Calculated properties

At the DFT (HSE06) level, VAs$_2$O$_6$ (P-31m) (start: HSE06) shows an E$_g$ (HSE06 starting point for G₀W₀) of 2.13 eV.